DFT results

## tetragonal Ag₂BaO₄ (I4₁/a)
r²SCAN results
√⟨u_c²⟩ of Ag at 298 K: 0.065 Å
u_rms of Ag perpendicular to c at 298 K: 0.082 Å
√⟨u_c²⟩ of Ba at 298 K: 0.085 Å
u_rms of Ba perpendicular to c at 298 K: 0.093 Å
√⟨u_c²⟩ of O at 298 K: 0.082 Å
u_rms of O perpendicular to c at 298 K: 0.104 Å

## tetragonal BiInPt₂Hf₂ (I4̄2d)
r²SCAN results
√⟨u_c²⟩ of Bi at 298 K: 0.069 Å
u_rms of Bi perpendicular to c at 298 K: 0.067 Å